Computed values

BiGaO3 in R3c | r2SCAN meta-GGA | unit cell volume (hexagonal axes): 363.9 Å³ | number of atoms in the cell: 30 | volume per atom: 12.13 Å³
Pb4S3Te in Amm2 | DFT-LDA (remark: doubtful) | cell volume: 430.3 Å³ | number of formula units Z: 2
C5H3N3O2 in P21/c | r²SCAN+rVV10 | volume of the conventional unit cell (Z = 4): 518.4 Å³
H2 K1 Na1 O2 in Pm | GGA-PBEsol | unit cell volume: 78.96 Å³ | number of formula units Z: 1
Mo2 Re1 W2 in I4/mmm | GGA-PBEsol | volume of the conventional unit cell: 153.3 Å³ | number of formula units Z: 2 | volume per atom: 15.33 Å³
SnGe9 in Imm2 | RPBE | conventional cell volume: 516.0 Å³ | number of atoms in the cell: 20 | volume per atom: 25.80 Å³
Al2 B2 H3 O9 Y1 in P3 | r²SCAN+rVV10 | unit cell volume (17 atoms): 142.3 Å³
Ti6CuTeSe in P-6 | r²SCAN+SOC | volume of the unit cell (Z = 1): 149.9 Å³
Mo2 Ni1 Pt1 in Pmmm | PET-OMAD-S (machine-learned potential) | unit cell volume: 55.53 Å³ | number of atoms in the cell: 4
Hg4 S6 Si1 in Cc | GGA-PBEsol (remark: doubtful) | volume of the unit cell (44 atoms): 1023 Å³
MgHfZnGa in Pmmm | AM05 | volume of the conventional unit cell (Z = 1): 68.28 Å³
zincblende AlN | PBE+D3 | volume of the unit cell (Z = 4): 84.36 Å³ | volume per atom: 10.54 Å³
chalcopyrite AgAlSe2 | r2SCAN meta-GGA | unit-cell volume: 393.1 Å³ | number of atoms in the cell: 16
La1 O1 P1 Zn1 in R-3m | HSE06 hybrid DFT | unit-cell volume (hexagonal axes): 444.2 Å³ | number of atoms in the cell: 24 | volume per atom: 18.51 Å³
Cs2PdO2 in Immm | r²SCAN+rVV10 | conventional cell volume: 198.3 Å³ | number of formula units Z: 2
Ge1 Si5 W3 in Fmm2 | GGA-PBE | unit cell volume (Z = 4): 503.7 Å³